DFT results

compound & space group & theory & Fermi-level density of states g(E$_F$) in the presence of SOC [per eV per atom] & atomisation energy per atom including spin-orbit effects [eV per atom] \\
\hline
HfVMn & Amm2 & r²SCAN & 0.92 & 4.76 \\